Calculated properties

[r2SCAN+rVV10] PtCs6O2 in P-31m, trigonal: total magnetic moment per formula unit = 0.00 μB
[r2SCAN+rVV10] InCu3Cs2Te4 in Ibam, orthorhombic: total magnetic moment = 0.00 μB/formula unit
[PBE] MoCo2Ge3 in Pmc2_1, orthorhombic (remark: other calculations of this phase find no net moment): magnetic moment = 0.91 μB per formula unit
[r2SCAN] ScSiS in P4/nmm: total magnetic moment = 0.00 μB per formula unit
[PBEsol] IrCo4 in I4/m: magnetic moment = 5.05 μB/formula unit
[r2SCAN] L12 AuNi3 (remark: another spin order may be lower): total spin moment = 2.14 μB per formula unit
[r2SCAN+rVV10] diopside (MgCaSi2O6) in C2/c, monoclinic: total spin moment = 0.00 μB/formula unit
[r2SCAN+rVV10] BiLiNaKO4 in P2/c, monoclinic: magnetic moment = 0.00 μB per formula unit
[r2SCAN] La2CuTe in R-3m (remark: the magnetic order is undecided): total magnetic moment per formula unit = 0.00 μB
[r2SCAN+rVV10] TiRu2Si in Fm-3m, cubic: total magnetic moment = 0.00 μB per formula unit
[r2SCAN] NiAgAsO4 in Cmcm, orthorhombic: magnetic moment per formula unit = 0.00 μB
[r2SCAN] Ti3ON3 in I-43m, cubic: net magnetic moment = 0.00 μB/formula unit
[LDA+U] VInCaF6 in P312, trigonal: net magnetic moment = 2.00 μB per formula unit
[HSEsol] Ni8Ir in I4/mmm, tetragonal: magnetic moment = 8.41 μB per formula unit
[r2SCAN] Ga5Lu3O12 garnet: net magnetic moment = 0.00 μB per formula unit
[r2SCAN] Pb2Ca7Ge7F48 in P1, triclinic: total spin moment = 0.00 μB per formula unit
[r2SCAN] Al15Mg2La2 in R-3m, rhombohedral: magnetic moment per formula unit = 0.00 μB
[r2SCAN] Hf3TiSn4O12 in R-3: magnetic moment = 0.00 μB per formula unit
[r2SCAN+rVV10] Pa3PbB in Pm-3m (remark: the magnetic order is undecided): magnetic moment = 0.74 μB/formula unit
[r2SCAN+rVV10] MnCsI3 in P6_3/mmc, hexagonal: net moment = 0.00 μB/formula unit
[PBEsol] V2Ti2CaN5 in C2/m, monoclinic: net moment = 0.00 μB/formula unit
[vdW-DF2] Heusler SnVNi2 (remark: in its own antiferromagnetic order): magnetic moment per formula unit = 0.00 μB
[r2SCAN+U] PbZnVO5H in P2_12_12_1, orthorhombic: net moment per formula unit = 0.00 μB
[HSE06] AlIn3P4 in Pm, monoclinic: total magnetic moment = 0.00 μB per formula unit